Computed values

Compound; Space group; Functional; Remark; Result
BaW₆Br₃Cl₁₁; R3, rhombohedral; r2SCAN; -; "cell volume V (hexagonal axes, 63 atoms) 1940 Å³; volume per atom 30.79 Å³"
Ca₄EuO₅; P4/nmm, tetragonal; r2SCAN; -; "cell volume V 285.8 Å³; number of atoms in the cell 20"
AgTaCl₇; P2₁/m, monoclinic; r2SCAN+rVV10; -; "cell volume V 473.6 Å³; number of atoms in the cell 18; volume per atom 26.31 Å³"
Al4P3Sb; R3m; PBE; -; "cell volume V (hexagonal axes) 551.1 Å³; number of atoms in the cell 24"
Sr₂Ge; P6₃/mmc, hexagonal; PBEsol; -; cell volume V (Z = 2) 185.9 Å³
La₄RuS₃; Pm-3m, cubic; r2SCAN; -; "cell volume V (Z = 1) 204.5 Å³; volume per atom 25.56 Å³"
Co₄Fe₅Ni; P2/m, monoclinic; PET-OMat-S (machine-learned potential); -; "cell volume V (Z = 1) 114.4 Å³; volume per atom 11.44 Å³"
Ti₄Ge₃Si; P2₁/m, monoclinic; r2SCAN; -; "cell volume V 250.1 Å³; number of formula units Z 2; volume per atom 15.63 Å³"
InWN₃; P2₁/m, monoclinic; r2SCAN; doubtful: the cell may not be fully relaxed; cell volume V (10 atoms) 152.5 Å³
Ba₄IrPb₁₂; Im-3m, cubic; r2SCAN; -; "cell volume V 1084 Å³; number of formula units Z 2"
NiCo4Ga3; P4/mmm; SOGGA11; -; "cell volume V 98.77 Å³; number of formula units Z 1; volume per atom 12.35 Å³"
Ba₄Ga₂O₇; P2₁/c, monoclinic; r2SCAN; -; "cell volume V 1365 Å³; number of atoms in the cell 78"